DFT results

* ordered GeSe<sub>0.75</sub>S<sub>0.25</sub> in No. 6: r²SCAN-L (remark: doubtful: it includes the strain energy of another functional's geometry) E<sub>mix</sub> (ref. GeSe and GeS, both Pnma) 5.845 meV per atom